Simulation summary

Q: What does DFT-r2SCAN give for Al₂Sc₃Ge₄ in C2/m?
A: The CIELAB lightness L* is 78, the CIELAB a* is -2, the yellowness (b*) is 3 and the chroma C* is 4.

Q: What does r²SCAN+rVV10 give for GaBiTe in Pm (T/K = 600)?
A: The median group velocity vg of the heat carriers in the direction of maximum thermal conductivity is 1.1 km s⁻¹ and the median lifetime of the phonons responsible for heat conduction along the easiest heat-flow direction is 11 ps.

Q: What does PBE0 give for PbHfO3 in Pbam?
A: The formation energy is -2.59 eV per atom.

Q: What does DFT-r2SCAN give for Cu₃Pd₃Hf₂ in R32?
A: The plasma energy is 3.78 eV, the root-mean-square Fermi velocity is 4.22 ×10⁵ m/s, the figure of merit ρ0λ is 16.2 ×10⁻¹⁶ Ω m², the lowest Drude plasma frequency is 3.62 eV, the max. plasma freq. is 3.86 eV and the resistivity–mean free path product along the best axis is 16.1 ×10⁻¹⁶ Ω m².

Q: What does r²SCAN+rVV10 give for ScLi₂RbSb₂ in P3̄m1?
A: The formation energy is -0.82 eV per atom.

Q: What does DFT-r2SCAN give for Al₇Cu in Fm3̄m?
A: The unscreened Drude plasma frequency ħω_p is 8.19 eV, the first (lowest) plasmon energy is 16.14 eV, the plasmonic quality factor −ε1/ε2 at 633 nm is 1.1, the solar absorptivity of the opaque material is 13 %, the visible light transmission (VLT) through a 10 nm film is 9 % and the avg. Im ε_inter for λ from 800 to 2500 nm is 107.

Task: estimate the HSE06 + SOC result for Mg3BiN in Pm-3m.
Answer: undoped Seebeck coefficient α at 600 K (scattering rate ∝ DOS) -55 μV/K and undoped Seebeck coefficient α at 900 K (scattering rate ∝ DOS) -74 μV/K

Task: estimate the DFT-r2SCAN result for In₃AuIr in P2.
Answer: 5d orbital population per Ir atom (occupied states) 8.2, centroid of the occupied Ir 5d PDOS (EF = 0) -2.42 eV, 5d orbital population per Au atom (occupied states) 9.6, centroid of the occupied Au 5d PDOS (EF = 0) -4.75 eV, 5s orbital population per In atom (occupied states) 1.2 and centroid of the occupied In 5s PDOS (EF = 0) -5.59 eV

Task: estimate the DFT-r2SCAN result for Au₇Cu in Fm3̄m.
Answer: density of states at the Fermi energy 0.26 per eV per atom

Q: What does r²SCAN+rVV10 give for Sn₃CdI₆Br₂ in C2/m?
A: The formation energy is -0.60 eV per atom.

Task: estimate the r²SCAN+rVV10 result for a film of BaO (100) on SnO₂ (100).
Answer: work of separation W_sep 0.64 J/m^2, minimum interfacial distance 2.86 Å and interfacial dipole energy -2.53 eV

Task: estimate the DFT-r2SCAN result for Y3Cu2CmO8 in P4mm.
Answer: Cu-site μ_spin magnitude (incl. SOC) 0.45 μ_B and absolute local spin moment on curium including SOC 6.09 μ_B

Q: What does r²SCAN+D4 give for SrLiZn in P4/nmm?
A: The calculated E_gap is 0.00 eV.

Task: estimate the r²SCAN with HSE06 band edges result for Siᵢ in ZrSi₂O₆ in C2/c.
Answer: spectral width of the emission at T = 300 K (h⁺ capture, initial q = +1) 0.80 eV

Task: estimate the DFT-HSE06 result for C₁₂H₂₀N₂O₆ in P1̄.
Answer: calculated minimum direct band gap 6.23 eV and calculated band gap including spin-orbit coupling 6.15 eV

Task: estimate the DFT-r2SCAN result for Co₂ThSi₂ in I4/mmm.
Answer: 450 nm reflectance 43 %, 550 nm reflectance 42 %, 633 nm reflectance 41 % and 650 nm reflectance 41 %

Q: What does r²SCAN + SOC give for holes in LiNaS in P4/nmm?
A: The peak thermoelectric power factor per relaxation time at 300 K is 27 ×10¹⁰ W/(m K² s), the peak thermoelectric power factor per relaxation time at 600 K is 57 ×10¹⁰ W/(m K² s) and the peak thermoelectric power factor per relaxation time at 900 K is 77 ×10¹⁰ W/(m K² s).

Task: estimate the DFT-PBEsol result for CuCa in Pm3̄m (with the lattice vectors of CaZn).
Answer: D(E) averaged from about 0.2 eV below to about 0.2 eV above EF 0.806 states/eV per atom, mean Fermi velocity ⟨vF⟩ 5.724 10⁵ m/s, Voigt–Reuss–Hill shear modulus 17.44 GPa, Young's modulus (Voigt–Reuss–Hill average) 43.36 GPa, C11 50.83 GPa and C12 16.81 GPa

Q: What does HSEsol give for Pd₄PtNb in Cmmm?
A: The mean atomic volume is 14.8 Å^3/atom.

Q: What does r²SCAN+rVV10 give for a film of CaS (100) on InGaN₂ (100) [wurtzite (11-20)]?
A: The work of separation W_sep is 1.96 J/m^2, the minimum interfacial distance is 2.37 Å and the interfacial dipole energy is -0.875 eV.

Task: estimate the DFT-r2SCAN result for Zn₄AgHf in P4/mmm.
Answer: ρλ along the c-axis 21.96 10⁻¹⁶ Ω m²

Q: What does DFT-PBEsol give for AlAu₃SbP in P2₁/m?
A: The calculated density is 11.34 g/cc, the average distance from each atom to its closest neighbor is 2.582 Å, the unit-cell edge length a is 7.843 Å, the cell parameter along the b axis is 3.699 Å, the lattice constant c is 8.099 Å and the conventional unit cell angle β is 106.2 degrees.

Q: What does DFT-r2SCAN give for FeLiCsS₂ in Cmme?
A: The bulk modulus K is 31 GPa.

Q: What does TM give for V(Nb)⁰ (site 2 of 4) in RuNb₁₅ in Pm3̄m (32 atoms per supercell)?
A: The D(E) averaged from about 0.4 eV below to about 0.4 eV above EF is 1.140 states/eV per atom.

Q: What does DFT-r2SCAN give for Cr₂Cs₃O₈H in C2/c?
A: The mean Bader charge on cesium atoms is 0.91 e, the mean Bader charge on chromium atoms is 2.17 e, the mean Bader charge on oxygen atoms is -0.96 e and the mean Bader charge on hydrogen atoms is 0.63 e.

Task: estimate the r²SCAN+rVV10 result for WSn2PtS8 in P2/m.
Answer: calculated density 5.754 g/cc, average distance from each atom to its closest neighbor 2.478 Å, unit-cell edge length a 6.264 Å, cell parameter along the b axis 3.545 Å, lattice constant c 11.34 Å and conventional unit cell angle β 90.54 degrees

Task: estimate the r²SCAN+rVV10 result for C₇H₆CdN₄S₂ in P2₁/c.
Answer: C46 1.8 GPa

Q: What does DFT-r2SCAN give for Ga₂Zn₅Au in Cm?
A: The λ at the reflectance dip is 600 nm and the reflectance at the dip is 68 %.

Q: What does DFT-r2SCAN give for In₄Pd₅Ti in P4/mmm?
A: The mean Bader charge on titanium atoms is 1.54 e, the mean Bader charge on palladium atoms is -0.76 e and the mean Bader charge on indium atoms is 0.56 e.

Task: estimate the a hydrogen-like model (on r²SCAN+rVV10's band mass) result for Hᵢ in Cd₃Se₂S in Cc (remark: a hydrogen-like estimate).
Answer: HSE06 depth of the defect's deepest level from the nearer band edge 0.02 eV

Q: What does r²SCAN + SOC give for electrons in PtS₂ in R3̄m (remark: The undoped crystal's own electrons and holes change the coefficient by 10 μV/K or more up to 10¹⁸ per cm³ at 900 K, and the second set's often at heavier doping and lower temperature too. Those values hang on the gap, and on giving electrons and holes the same relaxation time. r2SCAN usually makes a gap too narrow. HSE06 gives these bands a gap of 1.77 eV)?
A: The Seebeck coefficient at 900 K and a carrier concentration of 1e+18 cm⁻³ is -670 μV/K, the Seebeck coefficient at 900 K and a carrier concentration of 1e+19 cm⁻³ is -558 μV/K, the Seebeck coefficient at 900 K and a carrier concentration of 1e+20 cm⁻³ is -363 μV/K and the Seebeck coefficient at 900 K and a carrier concentration of 1e+21 cm⁻³ is -179 μV/K.

Task: estimate the DFT-r2SCAN result for FeZr₆Hf₂ in P6̄2m.
Answer: mean Bader charge on hafnium atoms -1.07 e, mean Bader charge on zirconium atoms 0.71 e and mean Bader charge on iron atoms -2.10 e